Calculated properties

crystal	system	functional	(+1/-1) charge transition level above the VBM [eV]	(+1/-1) charge transition level below the CBM [eV]
Si	F(i) center	HSE06	0.80	0.34